First-principles data

In5Sn24Sb5 (indium tin antimonide) in F-43m, no. 216 was studied in DFT-r2SCAN, where its total spin moment equals 0.00 μB per formula unit. Within DFT-r2SCAN, KBaHfWO5N in Imm2 is found to have a total spin moment of 0.00 μB per formula unit. Within r2SCANh, PbCdMo2O8 (lead cadmium molybdenum oxide) in I-4, no. 82 is found to have a total spin moment of 0.00 μB per formula unit. CoPt3Ni3 in Imm2 was studied in DFT-PBEsol (remark: another spin order may be lower), where its total spin moment equals 4.95 μB per formula unit. Within BEEF-vdW, MnFe6Pd in Pmm2 (remark: another spin order may be lower) is found to have a total spin moment of 19.04 μB per formula unit. KBe2ReN4 in P3 was studied in r2SCAN+rVV10, where its total spin moment equals 0.00 μB per formula unit. C8H6CrO3 in P21/c, no. 14 was studied in r2SCAN+rVV10, where its total spin moment equals 0.00 μB per formula unit. TiAu4Zn5 in P4/mmm was studied in DFT-r2SCAN, where its total spin moment equals 1.0 μB per formula unit. CaPt6B3 in P-6m2 was studied in DFT-r2SCAN, where its total spin moment equals 0.00 μB per formula unit. Within PBE+U, Bi3Cr2MnO9 (bismuth chromium manganese oxide) in Cmc21, no. 36 (remark: another spin order may be lower) is found to have a total spin moment of 10.01 μB per formula unit. the Ca-Ni compound CaNi5 in P6/mmm, no. 191 was studied in r2SCAN+rVV10, where its total spin moment equals 2.55 μB per formula unit. Within r2SCAN+U, In2V2O7 (indium vanadium oxide) in C2, no. 5 is found to have a total spin moment of 2.00 μB per formula unit. Within BEEF-vdW, brownmillerite Co2Sr2O5 in Ima2, no. 46 is found to have a total spin moment of 0.91 μB per formula unit. Within DFT-PBE, iron monoantimonide (FeSb) in P63/mmc, no. 194 (remark: other calculations of this phase find no net moment) is found to have a total spin moment of 1.26 μB per formula unit. AuGdAsSb in P4/nmm, no. 129 was studied in PBE+U, where its total spin moment equals 0.00 μB per formula unit. Cs2BiF5 (cesium bismuth fluoride) in P4/mmm, no. 123 was studied in r2SCAN+rVV10, where its total spin moment equals 0.00 μB per formula unit. Within DFT-r2SCAN, NaVS2 in I-42d is found to have a total spin moment of 2.0 μB per formula unit. InMn4NiSe8 in F-43m was studied in HSE12 (remark: doubtful; another spin order may be lower), where its total spin moment equals 15.00 μB per formula unit. Within DFT-r2SCAN, CaMn2P2 (calcium manganese phosphide) in P-3m1, no. 164 is found to have a total spin moment of 0.00 μB per formula unit. Within DFT-r2SCAN, Sc2AlB6 in P6/mmm is found to have a total spin moment of 0.00 μB per formula unit. the W-Mn-Sn compound WMn4Sn4 in C2/m, no. 12 was studied in DFT-r2SCAN (remark: the magnetic order is undecided), where its total spin moment equals 0.57 μB per formula unit. Within DFT-PBE, CsNaSe (cesium sodium selenide) in P213, no. 198 is found to have a total spin moment of 0.00 μB per formula unit. Within DFT-r2SCAN, the Ti-Al compound TiAl12 in P63/m, no. 176 (remark: the magnetic order is undecided) is found to have a total spin moment of 0.00 μB per formula unit. Mn7SiO12 in I41/acd was studied in revTPSS (remark: in its own antiferromagnetic order), where its total spin moment equals 0.00 μB per formula unit. Within DFT-PBE, WB in Fm-3m is found to have a total spin moment of 0.00 μB per formula unit. Within DFT-HSE06, Al2Ti4CO in P-3m1, no. 164 is found to have a total spin moment of 0.27 μB per formula unit. Ti4WMoGa2 in P4/mmm was studied in DFT-r2SCAN, where its total spin moment equals 0.00 μB per formula unit. CaSi2B2O8 in P21/c, no. 14 was studied in DFT-r2SCAN, where its total spin moment equals 0.00 μB per formula unit. Within DFT-r2SCAN, Rb2PbSnH2 (rubidium lead tin hydride) in R3m, no. 160 is found to have a total spin moment of 0.00 μB per formula unit. Cs2UF6 (cesium uranium fluoride) in Immm, no. 71 was studied in r2SCAN+U, where its total spin moment equals 2.00 μB per formula unit. Within DFT-r2SCAN, Mg3IrO6 (magnesium iridium oxide) in R-3, no. 148 (remark: the magnetic order is undecided) is found to have a total spin moment of 0.00 μB per formula unit. Within DFT-HSE06, FeN in Fm-3m (remark: not the ground state) is found to have a total spin moment of 4.31 μB per formula unit.